Computed values

HfPdAgIn [F-43m] | GGA-PBEsol | elastic stiffness constant C44: 75.37 GPa | Drude ħω_p (rms average over x, y and z): 4.244 eV | direction-averaged resistivity scaling figure of merit (ρ0λ): 16.01 10⁻¹⁶ Ω m² | ν_VRH: 0.399
AlAg6Zn [P-6m2] | MACE-MPA-0 (machine-learned potential) | elastic stiffness constant C44: 19.42 GPa | ν_VRH: 0.371 | polycrystalline longitudinal sound velocity: 3.575 km/s | speed of sound (shear waves, polycrystal): 1.620 km/s | Debye temperature from elastic constants: 211.0 K
Mg2In2Se3Te2 [P-3m1] | PET-OMat-S+D3(BJ) (machine-learned potential) | elastic stiffness constant C44: 18.54 GPa | ν_VRH: 0.284
OsRb3O4 [I4/mmm] | MACE-MPA-0 (machine-learned potential) | elastic stiffness constant C44: 10.79 GPa | ν_VRH: 0.325 | polycrystalline longitudinal sound velocity: 3.177 km/s | speed of sound (shear waves, polycrystal): 1.618 km/s | Debye temperature from elastic constants: 197.1 K
TiNbTa4C3 [P3m1] | MACE-MPA-0 (machine-learned potential) | elastic stiffness constant C44: 71.85 GPa | ν_VRH: 0.317 | polycrystalline longitudinal sound velocity: 5.656 km/s | speed of sound (shear waves, polycrystal): 2.927 km/s | Debye temperature from elastic constants: 407.4 K
TiHf4N4 [I4/m] | PET-MAD-S 1.6 (machine-learned potential) | elastic stiffness constant C44: 120.4 GPa | ν_VRH: 0.230 | polycrystalline longitudinal sound velocity: 5.722 km/s | speed of sound (shear waves, polycrystal): 3.388 km/s | Debye temperature from elastic constants: 482.3 K
Zn5CdS3Se3 [P3m1] | Stillinger-Weber (force field) | elastic stiffness constant C44: 33.90 GPa | ν_VRH: 0.298 | polycrystalline longitudinal sound velocity: 4.999 km/s | speed of sound (shear waves, polycrystal): 2.681 km/s | Debye temperature from elastic constants: 317.2 K
In2Ga4PSb5 [P3m1] | GGA-PBEsol | elastic stiffness constant C44: 22.21 GPa | ν_VRH: 0.269 | empirically estimated Vickers hardness: 4.216 GPa | polycrystalline longitudinal sound velocity: 4.014 km/s | speed of sound (shear waves, polycrystal): 2.256 km/s | Debye temperature from elastic constants: 243.4 K
In4AgCu2 [R-3m] | MACE-MPA-0 (machine-learned potential) | elastic stiffness constant C44: 20.19 GPa | ν_VRH: 0.360 | polycrystalline longitudinal sound velocity: 3.127 km/s | speed of sound (shear waves, polycrystal): 1.461 km/s | Debye temperature from elastic constants: 175.5 K
tetragonal SiS2 [I-42d] | r²SCAN | elastic stiffness constant C44: 36.88 GPa | ν_VRH: 0.207 | polycrystalline longitudinal sound velocity: 5.114 km/s | speed of sound (shear waves, polycrystal): 3.108 km/s | Debye temperature from elastic constants: 363.4 K
ferroelectric lithium tantalate | GGA-PBEsol | elastic stiffness constant C44: 97.53 GPa | highest Γ-point phonon frequency of the simulation cell: 906.0 cm-1 | ν_VRH: 0.216 | polycrystalline longitudinal sound velocity: 5.824 km/s | speed of sound (shear waves, polycrystal): 3.505 km/s | Debye temperature from elastic constants: 526.5 K [experiment: C44 94 GPa (trigonal, single crystal, constant electric field), Poisson's ratio 0.207 (trigonal, 298 K, Hill average of single-crystal elastic constants), longitudinal speed of sound 6.19 km/s (acoustic velocity for backward Brillouin scattering), transverse speed of sound 3.6 km/s, Debye temperature 452 K (single crystal, diffraction)]
Ti5PdSb2 [I4/mcm] | SevenNet-l3i5 (machine-learned potential) | elastic stiffness constant C44: 18.04 GPa | ν_VRH: 0.378
MgCa5 [P4/mmm] | PET-OMat-S (machine-learned potential) | elastic stiffness constant C44: 15.63 GPa | ν_VRH: 0.286 | polycrystalline longitudinal sound velocity: 4.351 km/s | speed of sound (shear waves, polycrystal): 2.380 km/s | Debye temperature from elastic constants: 233.6 K
SrGeSSe [P4/mmm] | PET-OMat-S (machine-learned potential) | elastic stiffness constant C44: 18.58 GPa | ν_VRH: 0.265 | polycrystalline longitudinal sound velocity: 4.538 km/s | speed of sound (shear waves, polycrystal): 2.567 km/s | Debye temperature from elastic constants: 286.1 K
AuAg2Sr [R3m] | MACE-MPA-0 (machine-learned potential) | elastic stiffness constant C44: 13.69 GPa | ν_VRH: 0.319 | polycrystalline longitudinal sound velocity: 2.719 km/s | speed of sound (shear waves, polycrystal): 1.403 km/s | Debye temperature from elastic constants: 159.1 K
YInTe2 [R3m] | GGA-PBEsol | elastic stiffness constant C44: 22.61 GPa | ν_VRH: 0.257 | polycrystalline longitudinal sound velocity: 3.122 km/s | speed of sound (shear waves, polycrystal): 1.786 km/s | Debye temperature from elastic constants: 185.4 K
ScCa2BaO4F [I4/mcm] | SevenNet-0 (machine-learned potential) | elastic stiffness constant C44: 38.79 GPa | ν_VRH: 0.272 | polycrystalline longitudinal sound velocity: 5.751 km/s | speed of sound (shear waves, polycrystal): 3.221 km/s | Debye temperature from elastic constants: 432.5 K
V2ZrB2 [I4/mmm] | PET-OMat-S (machine-learned potential) | elastic stiffness constant C44: 150.0 GPa | ν_VRH: 0.255
GaNaS2 [P-3m1] | PET-MAD-S 1.6 (machine-learned potential) | elastic stiffness constant C44: 22.76 GPa | ν_VRH: 0.298 | polycrystalline longitudinal sound velocity: 5.224 km/s | speed of sound (shear waves, polycrystal): 2.803 km/s | Debye temperature from elastic constants: 351.3 K
Mg2Mn2S3Te [R3m] | MACE-MPA-0+D3(BJ) (machine-learned potential) | elastic stiffness constant C44: 7.14 GPa | ν_VRH: 0.395 | polycrystalline longitudinal sound velocity: 4.133 km/s | speed of sound (shear waves, polycrystal): 1.724 km/s | Debye temperature from elastic constants: 200.9 K
Al3AgAs2Te2 [P-4m2] | PET-OMAD-S (machine-learned potential) | elastic stiffness constant C44: 26.36 GPa | ν_VRH: 0.323 | polycrystalline longitudinal sound velocity: 4.313 km/s | speed of sound (shear waves, polycrystal): 2.205 km/s | Debye temperature from elastic constants: 247.5 K
SnCdBa [P63/mmc] | PET-OMAD-S (machine-learned potential) | elastic stiffness constant C44: 24.00 GPa | ν_VRH: 0.215 | polycrystalline longitudinal sound velocity: 3.099 km/s | speed of sound (shear waves, polycrystal): 1.867 km/s | Debye temperature from elastic constants: 192.6 K
Ti3Au2 [I4/mmm] | SevenNet-l3i5 (machine-learned potential) (remark: doubtful: it relaxed to a cell whose proportions differ from the given one's by over 8%) | elastic stiffness constant C44: 44.61 GPa | ν_VRH: 0.370 | polycrystalline longitudinal sound velocity: 3.812 km/s | speed of sound (shear waves, polycrystal): 1.731 km/s | Debye temperature from elastic constants: 225.1 K
MgRhCu2 [I4/mmm] | MACE-MPA-0 (machine-learned potential) (remark: doubtful: it relaxed to a cell whose proportions differ from the given one's by over 8%) | elastic stiffness constant C44: 71.03 GPa | ν_VRH: 0.334 | polycrystalline longitudinal sound velocity: 4.780 km/s | speed of sound (shear waves, polycrystal): 2.386 km/s | Debye temperature from elastic constants: 332.2 K
InPtHfLi [F-43m] | HSE | elastic stiffness constant C44: 110.7 GPa | ν_VRH: 0.263 | polycrystalline longitudinal sound velocity: 4.471 km/s | speed of sound (shear waves, polycrystal): 2.535 km/s | Debye temperature from elastic constants: 327.8 K
RhRuYAs2 [I-4m2] | PET-MAD-S 1.6 (machine-learned potential) | elastic stiffness constant C44: 19.86 GPa | ν_VRH: 0.359 | polycrystalline longitudinal sound velocity: 4.603 km/s | speed of sound (shear waves, polycrystal): 2.160 km/s | Debye temperature from elastic constants: 278.6 K
Ir3Ti3SiGe2 [P-62m] | PET-MAD-S 1.6 (machine-learned potential) | elastic stiffness constant C44: 74.08 GPa | highest Γ-point phonon frequency of the simulation cell: 399.7 cm-1 | ν_VRH: 0.298 | polycrystalline longitudinal sound velocity: 5.101 km/s | speed of sound (shear waves, polycrystal): 2.735 km/s | Debye temperature from elastic constants: 370.1 K
Ru3VTa2 [P63/mmc] | MACE-MPA-0 (machine-learned potential) | elastic stiffness constant C44: 45.76 GPa | ν_VRH: 0.384 | polycrystalline longitudinal sound velocity: 5.284 km/s | speed of sound (shear waves, polycrystal): 2.295 km/s | Debye temperature from elastic constants: 311.4 K
MnCuNaTe2 [P3m1] | GGA-PBEsol | elastic stiffness constant C44: 10.90 GPa | max. atomic spin moment ms: 4.091 μ_B | ν_VRH: 0.318 | polycrystalline longitudinal sound velocity: 3.118 km/s | speed of sound (shear waves, polycrystal): 1.609 km/s | Debye temperature from elastic constants: 184.4 K
Cd6S2SeTe3 [P3m1] | PET-OMat-S (machine-learned potential) | elastic stiffness constant C44: 11.79 GPa | ν_VRH: 0.344 | polycrystalline longitudinal sound velocity: 3.352 km/s | speed of sound (shear waves, polycrystal): 1.636 km/s | Debye temperature from elastic constants: 172.9 K
Ni4RuTa [F-43m] | r²SCAN | elastic stiffness constant C44: 133.6 GPa | max. atomic spin moment ms: 0.618 μ_B | ν_VRH: 0.282 | polycrystalline longitudinal sound velocity: 5.965 km/s | speed of sound (shear waves, polycrystal): 3.288 km/s | Debye temperature from elastic constants: 477.1 K
InSiTe3 [R-3] | DFT-LDA | elastic stiffness constant C44: 8.69 GPa | highest Γ-point phonon frequency of the simulation cell: 484.1 cm-1 | ν_VRH: 0.269